r2SCAN+rVV10 predicts that Sn4SbAsSe2 (space group P2/m) has a plasma frequency of 5.69 eV, a square root of the mean-square Fermi velocity of 7.43 ×10⁵ m/s, a ρ0λ product of 12.3 ×10⁻¹⁶ Ω m², a smallest principal plasma frequency of 5.53 eV, a maximum plasma frequency of 5.78 eV and a best-axis ρλ of 12.0 ×10⁻¹⁶ Ω m². r2SCAN with HSE06 band edges gives Ru2Si on 4H-SiC(000-1) (remark: this method failed its lab check) a barrier height ΦBn of 1.28 eV and a barrier height ΦBp of 1.86 eV. r²SCAN predicts that ZrTiAsP (space group P-6m2) has a Ti quadrupolar coupling magnitude of 10.8 MHz, a highest pure quadrupole resonance frequency of titanium of 2.31 MHz, an EFG Vzz (P) of 0.95 ×10²¹ V/m² and an EFG asymmetry (P) of 0.00. r²SCAN predicts that SrAg2MnS4 (space group I-42m) has a rigidity modulus of 14.8 GPa, a Young's modulus of elasticity of 40.4 GPa, a Poisson's ratio ν of 0.36, a ρ_calc of 4.65 g/cm3, an inverse volume compressibility of 38.1 GPa and a universal anisotropic index of 1.5. r²SCAN gives Mn2CrGa (space group P4/mmm) a λ_dip (reflectance) of 460 nm and a minimum reflectance of the dip of 42 %. SG4 predicts that MgLa2CoC (space group P4/mmm) has a N(E) within ~0.4 eV of EF of 0.704 states/eV per atom. r2SCAN+rVV10 predicts that ThTe3 (space group P21/m) has an in-plane electron effective mass of 0.23 mₑ, an electron DOS effective mass of 1.2 mₑ, a 300 K effective density of conduction-band states NC of 3.4e+19 cm^-3, a spacing of the two lowest CBs of 0.19 eV, an effective mass of holes of 1.2 mₑ and an effective mass of holes within the layers of 1.1 mₑ. HSE06 predicts that BaBi2O5 (space group Cmcm) has a calculated electronic band gap of 0.0 eV. r2SCAN+rVV10 predicts that Ba2MnAuTe2F3 (space group C2/m) has a rigidity modulus of 16 GPa and a Young's modulus of elasticity of 42 GPa. r²SCAN predicts that Sr5Pt4 (space group Pnma) has an elastic tensor component C11 of 54.0 GPa, an elastic tensor component C12 of 22.5 GPa, an elastic tensor component C13 of 33.4 GPa, an elastic tensor component C22 of 71.0 GPa, an elastic tensor component C23 of 31.8 GPa and an elastic tensor component C33 of 75.9 GPa. BEEF-vdW gives TaRu3Al2 (space group Cmmm) a formation energy per atom of -0.7 eV per atom. HSE06 gives InPS3 (space group Immm) an energy at which optical absorption first reaches 10 per micrometre of 3.583 eV, an optical reflectance for 589 nm light of 18.90 %, a refractive index at a wavelength of 589 nm of 2.538, a k at 589 nm of 0.000, a refractive index at a wavelength of 193 nm of 1.958 and a k at 193 nm of 1.537. PBEsol predicts that CsKOsO4 (space group I-4) has a static relative permittivity of 5. r²SCAN predicts that AgGa5Sn (space group P4/mmm) has an electron occupation of the 5s subshell per tin atom of 1.4, a Sn 5s-band center vs. EF (occupied states) of -6.64 eV, an electron occupation of the 5p subshell per tin atom of 2.3 and a Sn 5p-band center vs. EF (occupied states) of -3.45 eV. r²SCAN gives La(SO4)(OH) (space group P21/c) an EFG Vzz (La) of 6.57 ×10²¹ V/m², an EFG asymmetry (La) of 0.92, a La quadrupolar coupling magnitude of 32.7 MHz, a highest pure quadrupole resonance frequency of lanthanum of 6.37 MHz, an EFG Vzz (H) of 4.08 ×10²¹ V/m² and an EFG asymmetry (H) of 0.02. r2SCAN with spin–orbit coupling predicts that CrMn2Pt (space group I4/mmm) has a mL(Cr) with spins along the c direction of 0.007 μ_B and an orbital moment of Cr for a-axis magnetisation of -0.005 μ_B. HSE06 gives SrY3Si8CN13 (space group P3) a calculated electronic band gap of 4.4 eV. r²SCAN gives Pt14CuGe (space group Cmmm) a volume-normalised absorption cross-section of a small spherical particle in water over 400–700 nm of 14 μm²/μm³ and a volume-normalised absorption cross-section of a small spherical particle in water over 700–1350 nm of 2.2 μm²/μm³. HSE06 predicts that ZnInGaSe3Te (space group P1) (under uniaxial strain of -2.4% in the [100] direction) has an average electron effective mass of 0.16 mₑ. r²SCAN predicts that Fe2Pt3Cu2 (space group Cmmm) has a magnetization of 0.90 T and a P(EF) of -42 %. LDA predicts that BaSr2Mg2As4 (space group C2/m) (remark: doubtful: it includes the strain energy of another functional's geometry) has a ΔE_mix vs. C2/m Ba3Mg2As4 and C2/m Sr3Mg2As4 of 20.95 meV/atom. r2SCAN with spin–orbit coupling gives electron carriers in C12H21N2NaS (space group P-1) (remark: The electrons are so heavy that they may hop rather than move in bands, which the calculation assumes) a maximum PF/τ at 300 K of 1.1 ×10¹⁰ W/(m K² s), a maximum PF/τ at 600 K of 0.94 ×10¹⁰ W/(m K² s) and a maximum PF/τ at 900 K of 1.1 ×10¹⁰ W/(m K² s). HSE06 gives KLu(CO3)2 (space group C2/c) a calculated electronic band gap of 6.4 eV. r²SCAN predicts that Ba2Ag4InGa3 (space group P-4m2) has a free-carrier plasma energy without interband screening of 4.30 eV, an unscreened plasma energy (minimum over polarisation directions) of 3.20 eV, a position of the lowest plasmon resonance of 10.35 eV, a localised surface plasmon Q factor (−ε1/ε2) for 633 nm light of 0.75, a solar-weighted absorptance of an optically thick sample of 32 % and a luminous transmittance of a 10 nm thick film of 32 %.